Computed values

rhombohedral LaSrPS in #160 by DFT (r2SCAN) -> unit cell volume (hexagonal axes) 337.2 Å³, number of atoms in the cell 12
hexagonal Cu3Pt2Ba in #191 by r2SCAN+SOC -> unit cell volume 107.0 Å³, number of atoms in the cell 6